Calculated properties

formula	space group	case	method	remark	result
Ag2Al2TeS3	C2	Al vacancy	DFT-HSE06	further charges may be stable	(−3/−2) thermodynamic transition level above the valence band edge 1.85 eV; (−3/−2) thermodynamic transition level below the conduction band edge 0.75 eV
ZrSc₇Bi₄	I4̄2m	-	DFT-r2SCAN	-	mass density 7.023 g/cm^3; mean nearest-neighbour distance 3.020 Å; lattice parameter a 6.085 Å; c-axis length 15.86 Å; average nearest-neighbor distance at the 9-coordinate Bi site 3.085 Å